Calculated properties

crystal, space group, functional, remark, result
TiFe3, Pm-3m, DFT (r2SCAN), -, net magnetic moment per formula unit 5.82 μB
ZrTi4C5, C2/m, DFT (r2SCAN), -, net magnetic moment 0.00 μB/formula unit
Sc2In2N3, "P3m1, #156", DFT (r2SCAN), -, total spin moment per formula unit 0.00 μB
SrMg(CO3)2, "R-3c, #167", DFT (r2SCAN), -, magnetic moment 0.00 μB/formula unit
InZrCl4F, C2/m, r2SCAN+rVV10, -, total magnetic moment per formula unit 0.00 μB
Fe2Pd6CuAg, "Cm, #8", DFT-PBEsol, another spin order may be lower, total magnetic moment 7.38 μB per formula unit
FeNbI7, Cm, r2SCAN+U, the magnetic order is undecided, total spin moment per formula unit 0.00 μB
YNiH3, "Cmcm, #63", DFT (r2SCAN), -, magnetic moment per formula unit 0.83 μB